Compound; Space group; Case; Functional; Result
Ba3MgPtO6; R-3c; (11-20) face, top layer 2 Ba, then 2 O; r2SCAN meta-GGA; "occupied surface-state level above the bulk VBM 0.18 eV; half the trace of the surface stress tensor (tensile positive) 1.9 N/m"
parakeldyshite (Na2ZrSi2O7); P-1; (110) face, top layer O, then Na; r2SCAN meta-GGA; "occupied surface-state level above the bulk VBM 0.57 eV; depth of empty surface states below the conduction band minimum 0.26 eV; half the trace of the surface stress tensor (tensile positive) -0.2 N/m"
Mg(BF4)F; C2/c; (010) face, top layer 2 F, then B; r2SCAN meta-GGA; "occupied surface-state level above the bulk VBM 0.71 eV; half the trace of the surface stress tensor (tensile positive) 0.5 N/m"
scheelite LuNbO4; I41/a; (001) surface, ending in 2 O over LuNb; r2SCAN meta-GGA; "occupied surface-state level above the bulk VBM 0.18 eV; half the trace of the surface stress tensor (tensile positive) 1.8 N/m"
vacancy-ordered double perovskite Cs2PtCl6; -; (331) face, top layer 2 Cl, then CsCl; r2SCAN+rVV10; "occupied surface-state level above the bulk VBM 0.29 eV; half the trace of the surface stress tensor (tensile positive) 0.1 N/m"
Mg2Sn2AsP3; C2; (100) surface, ending in half a plane of P over MgSn; r2SCAN+rVV10; "occupied surface-state level above the bulk VBM 0.54 eV; depth of empty surface states below the conduction band minimum 0.45 eV; half the trace of the surface stress tensor (tensile positive) 1.0 N/m"
CoSbS; Pbca; (001) face, top layer Sb, then Co; r2SCAN meta-GGA; "occupied surface-state level above the bulk VBM 0.41 eV; half the trace of the surface stress tensor (tensile positive) 0.4 N/m"
Sr2PO3N; Pnma; (010) surface, ending in O over Sr2PON; r2SCAN meta-GGA; "occupied surface-state level above the bulk VBM 0.11 eV; depth of empty surface states below the conduction band minimum 1.08 eV; half the trace of the surface stress tensor (tensile positive) 1.0 N/m"
CaO; -; (110) face, top layer CaO, then CaO; r2SCAN meta-GGA; "occupied surface-state level above the bulk VBM 0.62 eV; depth of empty surface states below the conduction band minimum 0.87 eV; half the trace of the surface stress tensor (tensile positive) 0.8 N/m"
PdTe2O5; C2/c; (100) surface, ending in Te over 2 O; r2SCAN+rVV10; "occupied surface-state level above the bulk VBM 0.14 eV; half the trace of the surface stress tensor (tensile positive) 0.1 N/m"
SrCaO2; I4_1/amd; (001) face, top layer O, then SrCa; r2SCAN meta-GGA; "occupied surface-state level above the bulk VBM 0.24 eV; depth of empty surface states below the conduction band minimum 0.66 eV; half the trace of the surface stress tensor (tensile positive) 1.9 N/m"
Li2CdSiO4; Pmn2_1; (120) face, top layer Li, then CdO, O and LiO2; r2SCAN meta-GGA; "occupied surface-state level above the bulk VBM 0.21 eV; half the trace of the surface stress tensor (tensile positive) -0.1 N/m"